DFT results

compound  space group  functional  remark  result
gold indium antimonide Au₄InSb₃  No. 65  GGA-PBEsol  -  unit cell volume (16 atoms) 359.3 Å³; volume per atom 22.46 Å³
sphalerite-type cadmium(II) telluride  -  PW91  -  unit cell volume (8 atoms) 290.2 Å³
titanium platinum carbide Ti₉Pt₂C₈  No. 139  r²SCAN  -  conventional cell volume 420.7 Å³; number of formula units Z 2
lanthanum zinc gallium selenide La₃ZnGaSe₇  No. 173  r2SCAN+rVV10  -  volume of the conventional unit cell (24 atoms) 621.4 Å³
magnesium telluride (MgTe)  No. 225  GGA-PBEsol  -  unit cell volume 206.0 Å³; number of formula units Z 4
tungsten vanadium oxide WVO₄  No. 31  SevenNet-0 (machine-learned potential)  doubtful: it relaxed to a cell whose proportions differ from the given one's by over 8%  unit cell volume 139.1 Å³; number of formula units Z 2
AgTeF6  Fm-3m  r²SCAN  -  volume of the unit cell 636.4 Å³; number of atoms in the cell 32; volume per atom 19.89 Å³
silicon(IV) oxide (SiO₂)  No. 5  r2SCAN+rVV10  -  unit cell volume (84 atoms) 1425 Å³
A15 triniobium aluminide  -  r²SCAN  -  unit cell volume (8 atoms) 139.1 Å³
CaCu5-type NdPt₅  -  r²SCAN  -  cell volume (Z = 1) 110.5 Å³
F₄₈In₇Sc₇SrTi  No. 1  r2SCAN0  -  volume of the unit cell 1012 Å³; number of atoms in the cell 64
yttrium hafnium nitride YHf₃N₄  No. 65  r²SCAN  -  volume of the unit cell (Z = 2) 195.2 Å³
Ti3P-type Nb₃Si  -  r²SCAN  -  unit-cell volume 544.3 Å³; number of atoms in the cell 32
MnAl  Pm-3m  SevenNet-0 (machine-learned potential)  -  volume of the conventional unit cell (Z = 1) 25.53 Å³
MoSi2-type AlAu2  I4/mmm  PET-OMAD-S (machine-learned potential)  -  volume of the conventional unit cell (6 atoms) 96.57 Å³
galena (PbS)  Fm-3m  LDA  -  cell volume (Z = 4) 200.6 Å³; volume per atom 25.08 Å³